Calculated properties

At the r2SCAN meta-GGA level, the antimony 3d core state in Y3SbO7 (Cmcm, no. 63) (reference: antimony, in space group 166) shows a binding energy relative to the valence band maximum of 528.45 eV, a core-level binding energy shift of 0.25 eV, a core-level shift excluding final-state screening of -1.53 eV and a final-state contribution to the CLS of 1.78 eV.

According to r2SCAN meta-GGA, BaCaGe (P4/nmm, no. 129) has a Ca–Ge nearest-neighbor distance of 3.07 Å and a Ba–Ge nearest-neighbor distance of 3.32 Å.

At the r²SCAN+U shifted to the HSE06 gap level, Ba2V5O8(PO4)4 (Cm) shows a long-wavelength index of refraction of 1.93, an electronic contribution to the dielectric constant of 3.71, an index of refraction at 589 nm of 1.95, an optical birefringence (λ → ∞) of 0.209, a 589 nm birefringence of 0.439 and a direct-transition absorption onset at α = 1 × 10⁴ cm⁻¹ of 1.71 eV.

At the r²SCAN+rVV10 level, Zr0.58Hf0.27La0.15O1.93 glass (remark: a learned potential made the glass; this method failed its lab check; its conductivities tend to be low) shows an Allen-Feldman thermal conductivity at 100 K of 0.442 W/m-K, an Allen-Feldman thermal conductivity at 150 K of 0.621 W/m-K, an Allen-Feldman thermal conductivity at 200 K of 0.750 W/m-K, an Allen-Feldman thermal conductivity at 250 K of 0.840 W/m-K, an Allen-Feldman thermal conductivity at 400 K of 0.978 W/m-K and an Allen-Feldman thermal conductivity at 500 K of 1.02 W/m-K.

According to MACE-MPA-0+D3(BJ) (machine-learned potential), ordered HfS1.5Se0.5 (P-3m1, no. 164) has a ΔH_f of -1.6 eV atom⁻¹.

According to r²SCAN+rVV10 shifted to the HSE06 gap, BaV2O2F8 (P-1) has a direct-transition absorption onset at α = 1 × 10⁴ cm⁻¹ of 5.32 eV, a theoretical absorption onset relative to the band gap of 0.11 eV, a direct-transition absorption onset at α = 10 × 10⁴ cm⁻¹ of 6.09 eV, a direct contribution to the absorption coefficient at 589 nm of 0.00 per μm and a theoretical maximum power conversion efficiency of a 0.5 μm thick solar cell from direct absorption of 0.0 %.

At the DFT (PBEsol) level, VTa3B4 (Pmm2, no. 25) shows a density of states N(E) averaged over approximately E_F ± 0.2 eV of 0.240 states/eV per atom.

At the mBJ level, AgCuAl2Se2Te2 (C2, no. 5) shows an electron effective mass m* of 0.21 mₑ.

According to r2SCAN meta-GGA, Rb2Ni3Se4 (Fddd) has a Ni–Se nearest-neighbor distance of 2.32 Å and a Rb–Se nearest-neighbor distance of 3.55 Å.

At the r²SCAN+rVV10 level, I-4 Ni3P(110) on F-43m TaRuSb(110) shows a shortest distance across the interface of 2.39 Å and an interface dipole Δ of 0.84 eV.

According to dielectric-dependent PBE0, the a-Y2O3–single-layer WS2 interface (remark: a learned potential made the glass; this method failed its lab check) has a theoretical insulator bandgap E_g of 5.464 eV.

At the r2SCAN meta-GGA level, MnNi2Cu (P4/mmm, no. 123) shows an imaginary part of the dielectric constant due to interband transitions at 0.5 eV of 23, an imaginary part of the dielectric constant due to interband transitions at 0.75 eV of 20, an imaginary part of the dielectric constant due to interband transitions at 1 eV of 23, an imaginary part of the dielectric constant due to interband transitions at 1.25 eV of 25, an imaginary part of the dielectric constant due to interband transitions at 1.5 eV of 24 and an imaginary part of the dielectric constant due to interband transitions at 2 eV of 17.

At the r2SCAN meta-GGA level, SrCuMg(PO4)2 (P-1, no. 2) shows a second-order elastic constant C24 of -11.7 GPa, a second-order elastic constant C25 of 4.7 GPa, a second-order elastic constant C26 of 12.8 GPa, a second-order elastic constant C34 of -0.5 GPa, a second-order elastic constant C35 of 16.6 GPa and a second-order elastic constant C36 of 2.9 GPa.

According to DFT (PBEsol), silicon-site aluminum (site 1 of 3) in Co2MoSi3 (R3m, no. 160) (1 in 12) has a ΔE_sub of 0.7 eV.

According to r²SCAN+rVV10, C26H28CoN4O12 (P-1, no. 2) has a V/N of 10 Å^3/atom.

At the r2SCAN meta-GGA level, dilute chromium-site niobium in Cr6CN2 (P-31m, no. 162) shows an enthalpy of dissolution per solute atom at saturation of 0.97 eV and a relaxation volume ΔV_rel of 5.3 Å³ per solute atom.

According to r²SCAN+rVV10, C16H11N2OP (P-1, no. 2) has an electric field gradient V_zz at P of 2.63 ×10²¹ V/m², a P quadrupolar asymmetry parameter η_Q of 0.76, an electric field gradient V_zz at O of 8.19 ×10²¹ V/m², an O quadrupolar asymmetry parameter η_Q of 0.17, a size of the O NMR quadrupolar coupling C_Q of 5.07 MHz and a highest-frequency O NQR line of 1.51 MHz.

At the r²SCAN+rVV10 level, La2ZrSe5 (Pnma, no. 62) (at 300 K) shows an intragrain lattice thermal conductivity along a for a grain size of 100 nm of 0.94 W/m-K, a single-grain lattice thermal conductivity κ_l (b axis, 100 nm grain) of 1.6 W/m-K and a phonon thermal conductivity in the c direction inside one 100 nm grain of 1.4 W/m-K.

According to r²SCAN with HSE06 band edges, indium-site terbium in Cu2InAlS4 (I-42m, no. 121) (in the growth that favours it most) has a formation energy for E_F in the middle of the band gap of 0.81 eV.

At the r²SCAN+rVV10 level, C10H10Cl2Cr2N2O6 (P2_1/c, no. 14) shows an energy separation ΔE to the next valence band of 0.00 eV.

At the r2SCAN meta-GGA level, SrFeGe (P4/nmm, no. 129) shows a largest sphere-integrated spin magnetic moment of 2.94 μB.

According to r²SCAN+rVV10, Ag(111)/Pd2Si(11−21) (Fe2P structure) has an ideal work of separation (W_sep) of 2.31 J/m², a work of adhesion (capped at twice the metal surface energy) of 2.31 J/m², a wetting angle of 30 ° and a metal–substrate distance of 2.05 Å.

At the GFN1-xTB (tight binding) level, Sn4CGe3 (P-4m2, no. 115) shows a lowest optical phonon frequency at Γ (imaginary shown as negative) of 18.24 cm⁻¹.

According to HSE06 hybrid DFT, Sr2FeMoO6 (P2_1/c, no. 14) has a max abs(m) in Fe atomic spheres of 3.98 μB and a max abs(m) in Mo atomic spheres of 0.43 μB.

According to vdW-DF-C09, HfZr3P4 (P-6m2) has a theoretical band-gap energy of 0.0 eV.

According to GLLB-SC, BeZn2CdS4 (P-42m) (on the lattice of BeZn2CdSe4) has a theoretical smallest direct gap of 3.041 eV.

According to HSE06, as a correction to r²SCAN+rVV10, the Cs2Sr2Te3(0001) surface (R-3m, no. 166) has a surface HSE06 ionisation potential (IP) for the lowest-energy facet of 1.64 eV and a surface HSE06 electron affinity of -0.83 eV.

At the r2SCAN meta-GGA level, Hf3AsP2 (P6_3/mmc, no. 194) shows a mean atoms-in-molecules (AIM) charge on Hf of 1.75 e, a mean atoms-in-molecules (AIM) charge on As of -1.54 e and a mean atoms-in-molecules (AIM) charge on P of -1.85 e.

According to r²SCAN+rVV10, OsOI2Cl (C2/m, no. 12) has a DOS(E_F) (with SOC) of 0.46 per eV per atom.

At the r²SCAN with HSE06 band edges level, oxygen-site nitrogen in β-SbO2 (site 8f at 0.09 0.09 0.97) shows a zero-phonon transition energy for electron capture by the q = 0 defect of 2.30 eV and an avg. phonon energy (e⁻ capture at q = 0) of 48 meV.

According to r2SCAN meta-GGA, La3Ag (Imm2, no. 44) has a second-order elastic constant C11 of 53.5 GPa, a second-order elastic constant C12 of 18.7 GPa, a second-order elastic constant C13 of 27.5 GPa, a second-order elastic constant C22 of 50.5 GPa, a second-order elastic constant C23 of 32.0 GPa and a second-order elastic constant C33 of 51.5 GPa.

At the r2SCAN meta-GGA level, La2RuZnC (P4/mmm, no. 123) shows an imaginary part of the dielectric constant due to interband transitions at 3 eV of 8.8 and an imaginary part of the dielectric constant due to interband transitions at 5 eV of 6.3.